With r2SCAN meta-GGA, we obtain for TiFeSn (space group Pnma) a nearest neighbours (Fe–Sn) of 2.61 Å and a nearest neighbours (Ti–Fe) of 2.61 Å.